First-principles data

[r²SCAN] Ba2Sc2O5 in Pbam, interstitial H: E_bind (single H interstitial) = -1.31 eV, lattice volume expansion due to a single hydrogen interstitial = 8.3 Å^3, change in total cell magnetisation on addition of one hydrogen atom = 1 μ_B
[r²SCAN with HSE06 band edges] SrAu2O4 in I41/a, Au vacancy, in equilibrium with the phases into which the crystal would decompose: ΔH_f (E_F = E_VBM + E_g/2) = 4.27 eV
[r²SCAN] Mn3RuN in Pmmm: C44 = 108 GPa, C55 = 72.7 GPa, C66 = 116 GPa
[r²SCAN+rVV10] Mn2GeSe4 in I-42m, at 600 K: intragrain lattice thermal conductivity along a for a grain size of 100 nm = 1.0 W/m-K, intragrain lattice thermal conductivity along b for a grain size of 100 nm = 1.0 W/m-K, κ_L ∥ c (within one 100 nm grain) = 1.8 W/m-K
[r²SCAN] KHS in P2_1/m, +1.2% biaxial strain in the (001) plane: static dielectric constant ε_0 = 6
[GGA-PBEsol] Bi12SnO20 in I23, -3.6% uniaxial strain along [111], other dimensions held: frequency of the lowest Γ-point optical mode (negative values denote imaginary frequencies) = 47.01 cm⁻¹
[r²SCAN+rVV10] AgCl2F2 in P4/mbm: electric field gradient V_zz at F = 20.2 ×10²¹ V/m², EFG asymmetry parameter η at the F site = 0.03
[r²SCAN] Y2Zr2O7 in Fd-3m: G = 96.6 GPa, elastic modulus = 245 GPa, ν = 0.27, calculated density = 5.43 g/cm^3, bulk modulus = 177 GPa, universal anisotropy = 0.03
[r²SCAN+rVV10] CsAgScCl6 in C2: hull distance = 76 meV per atom, E_coh = 3.61 eV per atom, calculated density = 2.86 g/cm^3
[r²SCAN+rVV10] Nb10S16F3 in P3m1: calculated density = 4.69 g/cm^3, energy relative to competing phases = 33 meV per atom, E_coh = 5.67 eV per atom, DOS at E_F = 0.18 per eV per atom
[r²SCAN+U] Fe4Ti2O9 in Cc: hull distance = 27 meV per atom, calculated density = 4.92 g/cm^3
[HSE] KTl2YBr6 in R3: computed band-gap energy = 4.9 eV
[r²SCAN] MgZn2S3 in Cmc2_1: Froehlich coupling parameter of the electron polaron = 0.669, polaronic binding energy of a conduction electron = 31 meV, polaronic electron mass = 0.26 mₑ, Fröhlich electron-phonon coupling parameter for holes = 1.52, binding energy of the hole polaron = 70 meV, polaron mass for holes = 1.8 mₑ
[r²SCAN+U] MnAl2AsO8 in Cmmm: volume-normalised absorption cross-section of a small spherical particle in water over 400–700 nm = 4.3 μm²/μm³, volume-normalised absorption cross-section of a small spherical particle in water over 700–1350 nm = 6.3 μm²/μm³
[HSE] amorphous HfSiO4, Ca on Hf's site (remark: this method missed its lab check; a learned potential made the glass): standard deviation over sites of the vertical charge transition level above the VBM, charge -1 to -2 = 0.42 eV
[r²SCAN] Y3ReO8 in P2_1/c: electric field gradient V_zz at Re = 12.2 ×10²¹ V/m², EFG asymmetry parameter η at the Re site = 0.76, magnitude of the Re quadrupole coupling constant = 572 MHz, highest ν_NQR(Re) = 157 MHz